Compound	Symmetry	Theory	Remark	Zone-centre transverse optical phonon frequency [cm-1]	experiment
galena (PbS)	Fm-3m	revPBE	negative for an imaginary frequency, though too near zero to be told from a real one	-1.34	zone-centre TO phonon = 65 cm⁻¹ (cubic)
gamma-CuI	-	revPBE+D3	-	151	zone-centre TO phonon = 16.6 meV (zincblende, 4 K)
cubic perovskite RbCoF3	-	rVV10	the highest polar mode's	374	-